Computed values

| crystal | space group | case | method | remark | result |
|---|---|---|---|---|---|
| rhombohedral CdIn4As4S | R3m, rhombohedral | interstitial hydrogen atom (H_{i}) | hybrid DFT (HSE06) | - | (0/+) CTL above the VBM 0.47 eV; (0/+) CTL below the CBM 0.00 eV |
| Zn2Ge2As3P | C2 | Al on Ge's site | r2SCAN with HSE06 band edges | - | (-/0) CTL above the VBM 0.02 eV; (-/0) CTL below the CBM 1.33 eV |
| monoclinic BiInTeS2 | P21/m, monoclinic | fluorine atom occupying a sulfur lattice site (FS), crystallographic site 2e, x/a = 0.9, y/b = 0.25, z/c = 0.57 | r2SCAN+rVV10 with HSE06 band edges | - | (-/+) CTL above the VBM 1.41 eV; (-/+) CTL below the CBM 0.20 eV |
| AgIn5Se8 | P-42m | interstitial In | hybrid DFT (HSE06) | further charges may be stable | (2+/3+) CTL above the VBM 1.04 eV; (2+/3+) CTL below the CBM 0.14 eV; (+/2+) CTL above the VBM 1.12 eV; (+/2+) CTL below the CBM 0.06 eV; (0/+) CTL above the VBM 1.17 eV; (0/+) CTL below the CBM 0.02 eV |